Cu5YS4 (C2/c, no. 15) was studied in PBE, where its cell volume V equals 687.2 Å³ and its number of atoms in the cell equals 40.

RhLa2CaO6 (R-3, no. 148) was studied in PBEsol, where its unit cell volume (hexagonal axes) equals 400.8 Å³ and its number of atoms in the cell equals 30.

Tl2Co3RuF12 (C2/m) was studied in r2SCAN+U, where its volume of the conventional unit cell (Z = 2) equals 586.4 Å³.

Within r2SCAN, GaIn5P6 (P31m, no. 157) is found to have a unit cell volume (12 atoms) of 297.1 Å³ and a volume per atom of 24.76 Å³.

LaBiAl2O6 (I-42m) was studied in PBE, where its unit-cell volume (20 atoms) equals 222.3 Å³.

Within AM05, MoGe (P2_13, no. 198) is found to have a volume of the conventional unit cell (8 atoms) of 120.1 Å³.

Bi2Ca3O (Cmcm, no. 63) was studied in r2SCAN, where its cell volume (24 atoms) equals 642.0 Å³ and its volume per atom equals 26.75 Å³.

PbCdSeTe (P3m1, no. 156) was studied in PET-OMAD-S+D3(BJ) (machine-learned potential), where its volume of the unit cell (4 atoms) equals 142.9 Å³.

Within r2SCAN+rVV10, CdSbI (P21/m) is found to have a conventional cell volume of 227.0 Å³ and a number of formula units Z of 2.

MoNb2SiGe (Pmc2_1, no. 26) was studied in vdW-DF2, where its volume of the conventional unit cell (10 atoms) equals 169.5 Å³ and its volume per atom equals 16.95 Å³.

Zn3WN4 (I-42m) was studied in r2SCAN, where its unit cell volume equals 194.1 Å³, its number of formula units Z equals 2 and its volume per atom equals 12.13 Å³.

Within optB88-vdW, Y4AsBiSb2 (Cmmm, no. 65) is found to have a cell volume V of 466.8 Å³, a number of formula units Z of 2 and a volume per atom of 29.18 Å³.